r2SCAN+rVV10 gives Cs2B12Br12 [R-3] a relaxation strain of the exfoliated layer of 0.5 %, a basal spacing of the crystal of 7.61 angstrom and a shortest interlayer contact of 3.96 angstrom.